Computed values

[PBEsol+DMFT] VWB4 (Pmma): Sommerfeld parameter γ = 7.530 mJ/(mol K²)
[r2SCAN] SrAu2Si2 (I4/mmm): S_vib(50 K) = 34.5 J/(mol K), S_vib(100 K) = 81.5 J/(mol K), S_vib(200 K) = 149.5 J/(mol K), S_vib(298 K) = 195.0 J/(mol K), S_vib(600 K) = 279.5 J/(mol K), S_vib(1000 K) = 342.5 J/(mol K)